Cu₂Ga₄NiSr (space group R3̄m) by r²SCAN → Sr 4d partial density of states at the Fermi level per eV per Sr atom 0.38, Ni 3d partial density of states at the Fermi level per eV per Ni atom 0.47, Cu 3d partial density of states at the Fermi level per eV per Cu atom 0.097, Ga 4s partial density of states at the Fermi level per eV per Ga atom 0.042, Ga 4p partial density of states at the Fermi level per eV per Ga atom 0.32
Hf₅Mn₄Zn (space group P4/mmm) by r²SCAN → Hf 5d partial density of states at the Fermi level per eV per Hf atom 0.68, Mn 3d partial density of states at the Fermi level per eV per Mn atom 0.87, Zn 3d partial density of states at the Fermi level per eV per Zn atom 0.019
Pd₈Sb₂Zn (space group C2/m) by r²SCAN → Pd 4d partial density of states at the Fermi level per eV per Pd atom 0.29, Zn 3d partial density of states at the Fermi level per eV per Zn atom 0.011, Sb 5s partial density of states at the Fermi level per eV per Sb atom 0.11, Sb 5p partial density of states at the Fermi level per eV per Sb atom 0.48
Co₃MnSi₄ (space group R3) by r²SCAN → Mn 3d partial density of states at the Fermi level per eV per Mn atom 0.23, Co 3d partial density of states at the Fermi level per eV per Co atom 0.073, Si 3p partial density of states at the Fermi level per eV per Si atom 0.017
AuCu₂Hf₃ (space group P4mm) by r²SCAN → Hf 5d partial density of states at the Fermi level per eV per Hf atom 0.86, Cu 3d partial density of states at the Fermi level per eV per Cu atom 0.10, Au 5d partial density of states at the Fermi level per eV per Au atom 0.074
AlCa₈Mg₂ (space group Imm2) by r²SCAN → Ca 3d partial density of states at the Fermi level per eV per Ca atom 0.72, Al 3p partial density of states at the Fermi level per eV per Al atom 0.76
Au₂Pd₃Sb₂ (space group C2/m) by r²SCAN → Pd 4d partial density of states at the Fermi level per eV per Pd atom 0.17, Au 5d partial density of states at the Fermi level per eV per Au atom 0.056, Sb 5s partial density of states at the Fermi level per eV per Sb atom 0.056, Sb 5p partial density of states at the Fermi level per eV per Sb atom 0.27
CSnTaTi (space group P6̄m2) by r²SCAN → Ti 3d partial density of states at the Fermi level per eV per Ti atom 0.89, Ta 5d partial density of states at the Fermi level per eV per Ta atom 0.90, Sn 5s partial density of states at the Fermi level per eV per Sn atom 0.050, Sn 5p partial density of states at the Fermi level per eV per Sn atom 0.21, C 2p partial density of states at the Fermi level per eV per C atom 0.078